We ran DFT-r2SCAN on the a-Ge₂Ta₂O₉/gallium nitride interface (remark: a learned potential made the glass) and found that its insulator density is 5.073 g/cc and its gate dielectric optical permittivity ε_opt is 3.100.